Simulation summary

We ran DFT-r2SCAN on Ni6Zn5Ga (P2/m) and found that its spectral width of the hyperbolic regime is 0.00 eV and its avg. Im ε_inter for λ from 800 to 2500 nm is 19.